Cr4GaSe8 (No. 216) | r2SCAN meta-GGA | unit-cell volume: 1129 Å³ | number of atoms in the cell: 52